r2SCAN+rVV10 gives GeHg2Se4 (I-4) a unit cell volume of 370.0 Å³, a number of atoms in the cell of 14 and a volume per atom of 26.43 Å³.
PET-OMat-S (machine-learned potential) gives CoFeLa2O6 (C2/m) a unit cell volume (Z = 4) of 477.6 Å³ and a volume per atom of 11.94 Å³.
HSE06 gives InAl3As2P2 (P3m1) a unit cell volume of 183.7 Å³, a number of formula units Z of 1 and a volume per atom of 22.96 Å³.
r2SCAN+rVV10 gives TlBi2Cl7 (P-1) a unit cell volume (20 atoms) of 569.8 Å³.